Within r2SCAN+rVV10, Hg2ZnTe3 (space group Cc) is found to have a volume of the unit cell of 775.2 Å³ and a number of atoms in the cell of 24.
trigonal Fe₃B₇O₁₃I boracite was studied in r2SCAN+U, where its volume of the unit cell (hexagonal axes, Z = 6) equals 1384 Å³.
monoclinic LaNbO₄ was studied in PBE0, where its volume of the unit cell (24 atoms) equals 333.8 Å³.
Hf3ZrS2 (space group P-3m1) was studied in optPBE-vdW, where its volume of the unit cell equals 238.1 Å³ and its number of formula units Z equals 2.